At the a dielectric-dependent hybrid with spin–orbit coupling level, LaLuO3/KNbO3 on SrZr0.75Hf0.25O3(001) shows a theoretical band gap of LaLuO3 of 6.594 eV and a theoretical band gap of KNbO3 of 2.689 eV. According to HSE06 with spin–orbit coupling, Al0.0625Ga0.9375N/In0.25Al0.625Ga0.125N on GaN(0001) has a theoretical band gap of Al0.0625Ga0.9375N of 3.346 eV and a theoretical band gap of In0.25Al0.625Ga0.125N of 3.343 eV. At the HSE06 with spin–orbit coupling level, In0.0625Al0.3125Ga0.625N/GaN on GaN(10−10) shows a theoretical band gap of In0.0625Al0.3125Ga0.625N of 3.431 eV and a theoretical band gap of GaN of 3.222 eV.